DFT results

Calculations on HfTi<sub>2</sub>Os<sub>3</sub> (space group P-3m1, trigonal) with r2SCAN yield a net moment of 0.00 μB/formula unit.
With r2SCAN+rVV10, we obtain for HfMo<sub>3</sub>Cl<sub>10</sub> (space group C2/m, monoclinic) a total magnetic moment of 0.00 μB per formula unit.
With r2SCAN, we obtain for CdHf<sub>2</sub>N<sub>3</sub> (space group Pnma, orthorhombic) a net magnetic moment of 0.00 μB per formula unit.
Calculations on Ti<sub>2</sub>Ta<sub>2</sub>AlC<sub>3</sub> (space group P6<sub>3</sub>/mmc, hexagonal) with r2SCAN yield a net magnetic moment of 0.00 μB per formula unit.
Calculations on LiRh (space group P-6m2, hexagonal) with r2SCAN (remark: the magnetic order is undecided) yield a total spin moment of 0.00 μB per formula unit.
Calculations on WCo<sub>7</sub> (space group Fm-3m, cubic) with HSE06 yield a total spin moment per formula unit of 13.53 μB.
Calculations on GdSc<sub>2</sub>B<sub>6</sub> (space group P6/mmm, hexagonal) with r2SCAN yield a total spin moment of 7.41 μB per formula unit.
Calculations on TmNiSn (space group Pnma, orthorhombic) with r2SCAN+rVV10 (remark: 4f moments left out) yield a total magnetic moment per formula unit of 0.00 Bohr magnetons.
Calculations on Ba<sub>2</sub>ZnCoP<sub>3</sub> (space group C2/m, monoclinic) with PBE yield a net magnetic moment of 0.00 μB per formula unit.
Calculations on Co<sub>7</sub>O<sub>2</sub>(AsO<sub>6</sub>)(AsO<sub>4</sub>) (space group Imma, orthorhombic) with r2SCAN+U yield a net moment of 0.00 μB/formula unit.
Calculations on half-Heusler LuAuSn with PBE yield a magnetic moment of 0.00 μB/formula unit.
Calculations on CuCrP2S6 (space group P21/c) with r2SCAN+rVV10 (remark: the magnetic order is undecided) yield a net moment of 0.00 μB/formula unit.
Calculations on CsSc<sub>4</sub>Zr<sub>3</sub>N<sub>8</sub> (space group P-6m2, hexagonal) with r2SCAN+rVV10 yield a net magnetic moment of 0.00 μB/formula unit.
With r2SCAN, we obtain for LiBiCuO<sub>4</sub> (space group Imma, orthorhombic) (remark: the magnetic order is undecided) a magnetic moment of 0.00 μB per formula unit.
With rSCAN, we obtain for LaFe<sub>3</sub>Si<sub>2</sub> (space group P6/mmm, hexagonal) a net moment of 0.00 μB/formula unit.
With PBE, we obtain for L21 CrRu<sub>2</sub>Al (remark: not the ground state) a net magnetic moment of 1.07 μB per formula unit.
Calculations on Co<sub>4</sub>CuSn<sub>5</sub> (space group P4/mmm, tetragonal) with optB86b-vdW (remark: another spin order may be lower) yield a magnetic moment of 2.16 μB/formula unit.
With PBE, we obtain for LiCuAl<sub>2</sub> (space group Cmcm, orthorhombic) a net magnetic moment of 0.00 μB per formula unit.
Calculations on Fe<sub>3</sub>Se<sub>4</sub> (space group C2/m, monoclinic) with PBEsol (remark: other calculations of this phase find no net moment) yield a total magnetic moment of 2.95 μB per formula unit.
Calculations on LaCI (space group C2/m, monoclinic) with r2SCAN yield a net magnetic moment of 0.00 μB/formula unit.
With AM05, we obtain for Cr<sub>2</sub>Fe (space group Cmcm, orthorhombic) (remark: another spin order may be lower) a total spin moment of 1.72 μB per formula unit.
With r2SCAN+rVV10, we obtain for YBr<sub>2</sub>F (space group P6<sub>3</sub>/mmc, hexagonal) a magnetic moment per formula unit of 0.00 μB.
Calculations on Nb2Te3SeI4 (space group P1) with r2SCAN+rVV10 yield a net magnetic moment of 0.00 μB/formula unit.
With PBEsol, we obtain for Fe<sub>7</sub>Ir (space group I4/mmm, tetragonal) a magnetic moment of 17.36 μB/formula unit.